| formula | symmetry | measured | theory | remark | E_above_hull [meV per atom] | mass per unit volume [g/cc] | formation energy with SOC [eV/atom] |
|---|---|---|---|---|---|---|---|
| I6 O18 Pr2 | P21/c | Pr(IO3)3 (phase not stated): density 5.39 g/cm³ (calculated X-ray density), formation enthalpy -333.8 kcal/mol (298 K) | DFT (r2SCAN) | 4f levels left out | 0.0 | 5.41 | -1.032 |